LuB12H12 (C2/c) | r2SCAN | in-plane electron effective mass 1.2 m_e | electron DOS effective mass 1.2 m_e | conduction band effective density of states N_c at 300 K 3.4e+19 cm^-3 | energy distance to the next-lowest conduction band with the same spin orientation 0.14 eV | effective mass of a hole (m*_h) 4.7 m_e | effective mass of holes within the layers 3.2 m_e